ZnInAlAs₂Te (Cm, #8) by r2SCAN+rVV10 → magnetic moment 0.00 μB/formula unit
TiNiPd (P4/nmm, #129) by r²SCAN → magnetic moment 0.00 μB/formula unit
RbK₃O₂ (P4̄m2, #115) by r²SCAN → total spin moment per formula unit 0.00 μB
Tl₂PbUSe₄ (P2/m, #10) by r2SCAN+rVV10 → magnetic moment per formula unit 2.0 μB
Ti5Os8Ge3 (Pm-3m) by r²SCAN → magnetic moment 0.00 μB per formula unit
MgNiSi (Cmcm, #63) by r²SCAN → magnetic moment 0.00 μB per formula unit
Mn₆FeIrGe (Pmn2₁, #31) by r²SCAN → net magnetic moment 0.00 μB per formula unit
CaFeO₃ (P2₁/c, #14) by r2SCAN+U → net moment 4.0 μB per formula unit
Ti₃Cu₄ (I4/mmm, #139) by rMS-RPBEl → net moment 0.42 μB per formula unit
Sr₂TiGeO₆ (Fm3̄m, #225) by r²SCAN → magnetic moment per formula unit 0.00 μB
CaPtGa₂O₅ (Pccn, #56) by r²SCAN → total spin moment 0.00 μB per formula unit
K₄B₉C₁₄N₅ (R3, #146) by r²SCAN → total magnetic moment 0.00 μB/formula unit
RbInH2 (Cmcm) by r²SCAN → total magnetic moment per formula unit 0.00 μB
Nb₂CoPt₅ (Amm2, #38) by r²SCAN → net moment 0.00 μB/formula unit
Ba₂HfMnO₆ (Fm3̄m, #225) by HSE (remark: not the ground state) → magnetic moment 3.0 μB per formula unit
Ca₃Ti₃Cu₄ (Pmma, #51) by r²SCAN → total magnetic moment 0.00 μB per formula unit